First-principles data

formula, space group, system, functional, result
hexagonal HfSe, P63/mmc, at the lattice parameters of TiSe, PBEsol, mean nearest-neighbour distance 2.571 Å; mean distance d_avg of the 6 nearest atoms from the Hf site 2.571 Å
tetragonal Ag3Co4, I4/mmm, at the lattice parameters of Ir4Ag3, PBEsol, mean nearest-neighbour distance 2.533 Å; mean distance d_avg of the 12 nearest atoms from the Co site 2.681 Å
(10-11)-oriented rhombohedral AsLiSn surface, R-3m, 3.6-Å-thick slab, PBEsol, mean nearest-neighbour distance 2.580 Å; film thickness measured between the outermost atomic centers 2.067 Å; separation of the closest pair of atoms 2.538 Å
rhombohedral As4HgSc4Se, R3m, "uniaxially strained by +3% along [11-20], zero transverse strain", HSE06, mean nearest-neighbour distance 2.630 Å; smallest first-neighbour distance of selenium 2.585 Å; longest Se–X distance (X = first-shell neighbor) 2.795 Å
(0 0 1)-oriented monoclinic CoGeZr2 surface, P21/m, 20.6-Å-thick slab, r2SCAN, mean nearest-neighbour distance 2.542 Å; film thickness measured between the outermost atomic centers 19.29 Å; separation of the closest pair of atoms 2.419 Å
orthorhombic Al2As3B3Sb2, Imm2, "uniaxially strained by +3% along [010], zero transverse strain", r2SCAN, mean nearest-neighbour distance 2.265 Å; smallest first-neighbour distance of aluminum 2.438 Å; longest Al–X distance (X = first-shell neighbor) 2.597 Å
(1 1 0)-oriented monoclinic Cu3NiPt2 surface, C2/m, 10.1-Å-thick slab, r2SCAN, mean nearest-neighbour distance 2.488 Å; film thickness measured between the outermost atomic centers 9.073 Å; separation of the closest pair of atoms 2.397 Å
Mg2SeTe, R-3m, "+1% uniaxial strain along [1-100], other dimensions held", r2SCAN, mean nearest-neighbour distance 2.829 Å; smallest first-neighbour distance of selenium 2.797 Å; longest Se–X distance (X = first-shell neighbor) 2.817 Å